DFT results

## HfZr3Se6Te2 [P3m1], +0.75% biaxial strain in the (0001) plane
r2SCAN+D3(BJ) results
lowest Γ-point phonon frequency excluding acoustic modes (imaginary reported as negative): 15.55 1/cm

## hexagonal Ga1 Si1 Ti6 [P$\bar{6}$m2, No. 187], Ga$_{\mathrm{Ti}}^{0}$ (site 1 of 2), supercell size: 24 atoms
HSE12s+SOC results
density of electronic states g(E) within roughly 0.4 eV on either side of the Fermi level: 0.565 states/eV per atom

## rhombohedral Ag4 Al2 Zn1 [R$\bar{3}$m, No. 166]
r2SCAN results
calculated electronic band gap: 0.0 eV

## tetragonal Ir3 Ru1 Si4 Th2 [P$\bar{4}$m2, No. 115]
r2SCAN results
bare Drude plasma energy: 3.52 eV
lowest unscreened intraband plasma energy over electric-field directions: 1.55 eV
energy of the lowest-lying plasmon: 17.67 eV
solar energy absorption of an opaque layer: 49 %
T$_{lum}$ (film thickness 10 nm): 27 %
spectral width of the hyperbolic regime: 0.00 eV

## NdPdSn [P-62m]
r2SCAN results
electric field gradient V$_{zz}$ at Sn: 9.75 ×10²¹ V/m²
Sn quadrupolar asymmetry parameter η$_{Q}$: 0.29

## BaPbTi2O6 [Amm2]
r2SCANh results
remark: without LO-TO splitting
maximum zone-center phonon frequency (no LO-TO splitting): 696 1/cm

## bcc V
r2SCAN results
formation energy: 0.0 eV per atom

## tetragonal PdO [P4$_{2}$/mmc, No. 131], calculated at 600 K
r2SCAN results
frequency at 50% cumulative lattice thermal conductivity for 100 nm grains: 130 1/cm
frequency at 90% cumulative lattice thermal conductivity for 100 nm grains: 237 1/cm

## YPd [Cmcm]
rev-vdW-DF2 results
density of electronic states g(E) within roughly 0.2 eV on either side of the Fermi level: 0.668 states/eV per atom

## tetragonal P4 Ta5 [I4/m, No. 87]
r2SCAN results
Ta 5d PDOS at E$_{F}$ (states/eV/Ta atom): 0.41
P 3p PDOS at E$_{F}$ (states/eV/P atom): 0.12

## orthorhombic Al1 Sc2 Si1 [Amm2, No. 38]
r2SCAN results
magnetic moment: 0.0 Bohr magnetons per atom

## hexagonal C3 Ca3 N3 Rh1 [P6$_{3}$/m, No. 176]
r2SCAN results
distance to the convex hull: 40 meV per atom
cohesive energy per atom: 5.61 eV per atom
calculated density: 3.11 g cm⁻³

## rock-salt PbS, O$_{\mathrm{S}}$, in the growth environment that most promotes this defect
r2SCAN+rVV10 with HSE06 band edges results
formation energy at the VBM for charge state 0: 0.73 eV

## tetragonal As1 Se1 U1 [P4/nmm, No. 129]
r2SCAN results
bare Drude plasma energy: 3.88 eV
lowest unscreened intraband plasma energy over electric-field directions: 0.38 eV
energy of the lowest-lying plasmon: 17.72 eV
solar energy absorption of an opaque layer: 52 %
T$_{lum}$ (film thickness 10 nm): 60 %
spectral width of the hyperbolic regime: 0.36 eV

## Rb4MnF6 [R-3c]
HSE06 results
calculated electronic band gap: 4.7 eV

## monoclinic Pd1 Se3 Sn1 [C2/m, No. 12]
r2SCAN with spin–orbit coupling results
valence-band spin splitting: 0.00 meV
spin-splitting coefficient α$_{VB}$: 0.00 eV Å
spin-orbit-induced spin splitting in the conduction band: 0.00 meV
spin-splitting parameter α of the conduction band: 0.00 eV Å

## orthorhombic Al1 O6 Y3 [Cmc2$_{1}$, No. 36], (110) slab
band alignment in G0W0 (on r2SCAN's bands) results
E$_{vac}$ − E$_{VBM}$ (G0W0, lowest-energy surface): 6.81 eV
surface EA (G0W0): 0.04 eV

## MoO3 [Cmcm], +1.6% biaxial strain in the (100) plane
r2SCAN+rVV10 results
calculated electronic band gap: 0.3 eV
lab value: unstrained MoO3 (Pnma): optical gap = 3.1 eV (commercial sample, approximate, optical absorption edge)

## rhombohedral Cd1 F6 Mo1 [R$\bar{3}$, No. 148], under biaxial strain of -1.6% in the (0001) plane
PBEsol results
magnetic moment: 0.2 Bohr magnetons per atom

## monoclinic Ca2 O6 Rh1 Zr1 [P2$_{1}$/c, No. 14]
r2SCAN results
Ca a-axis RMS displacement at 298 K: 0.083 Å
root mean square displacement (RMSD) of Ca along the crystallographic b axis at 298 K: 0.079 Å
Ca c-axis RMS displacement at 298 K: 0.088 Å
Rh a-axis RMS displacement at 298 K: 0.050 Å
root mean square displacement (RMSD) of Rh along the crystallographic b axis at 298 K: 0.049 Å
Rh c-axis RMS displacement at 298 K: 0.050 Å

## tetragonal Au1 Ca2 Ga4 Pt3 [P$\bar{4}$m2, No. 115]
r2SCAN results
CIE L*: 84
CIELAB red-green coordinate a*: 3
b* value: 3
CIE 1976 a,b chroma: 4

## monoclinic Ca1 F6 Te1 [C2/m, No. 12]
r2SCAN results
average Ca Bader charge: 1.72 e
average Te Bader charge: 2.82 e
average F Bader charge: -0.76 e

## Ge3O4 [P42/mbc]
HSE06 results
calculated smallest direct gap: 3.21 eV
calculated electronic band gap E$_{g}$ with SOC included: 3.18 eV

## M-LiTa$_{3}$O$_{8}$
r2SCAN results
formation energy: -3.0 eV per atom